r2SCAN+rVV10 predicts that tetragonal CeBiOS₂ (P4/nmm) has a per-atom electron population of the occupied Bi(6p) states of 1.9, a DOS-weighted average of E − EF over occupied Bi 6p states of -4.66 eV, a per-atom electron population of the occupied O(2p) states of 4.7, a DOS-weighted average of E − EF over occupied O 2p states of -4.34 eV, a per-atom electron population of the occupied S(3p) states of 4.6 and a DOS-weighted average of E − EF over occupied S 3p states of -3.53 eV.